ZrSn₂S₆ [C2/m] by r2SCAN+D3(BJ) => unit cell volume 416.0 Å³, number of formula units Z 2
Mn₂ZrSe₄ [P1̄] by PET-OMat-S (machine-learned potential) => volume of the unit cell (Z = 1) 155.0 Å³
rhenium ditelluride [P6₃/mmc] by r2SCAN+rVV10 => volume of the conventional unit cell (Z = 2) 159.0 Å³, volume per atom 26.49 Å³
SrFeBe₂H₈ [P3̄m1] by r2SCAN => unit cell volume (12 atoms) 90.12 Å³
K4TeO5 [P-1] by r2SCAN => cell volume (Z = 2) 333.2 Å³
CdCoO2 [R-3m] by MACE-MPA-0 (machine-learned potential) => cell volume (hexagonal axes) 141.7 Å³, number of formula units Z 3, volume per atom 11.81 Å³
Sc₇Cl₁₂ [R3] by r2SCAN => unit cell volume (hexagonal axes) 1309 Å³, number of formula units Z 3
CdHg₄Se₂Te₃ [R3m] by r2SCAN => conventional cell volume (hexagonal axes) 990.6 Å³, number of formula units Z 3, volume per atom 33.02 Å³
Zr3IrCoNiAl3 [P-62c] by PBEsol => unit-cell volume (Z = 2) 288.2 Å³, volume per atom 16.01 Å³
GeGaAsSe [P3m1] by PET-OMAD-S+D3(BJ) (machine-learned potential) => volume of the unit cell 89.79 Å³, number of atoms in the cell 4
ZrWS₂ [Pmm2] by PET-MAD-S 1.6 (machine-learned potential) => volume of the unit cell (Z = 1) 63.69 Å³
RbMg₄YAs₄ [P2/m] by MACE-MPA-0 (machine-learned potential) => cell volume V (Z = 1) 249.5 Å³